DFT results

Crystal & Symmetry & Functional & Mean distance from K to its 6 nearest neighbours [Å] & Mean distance from Cs to its 6 nearest neighbours [Å] \\
\hline
CsK₂La₃S₆ (cesium potassium lanthanum sulfide) & C2/m & DFT-PBEsol & 3.322 & 3.367 \\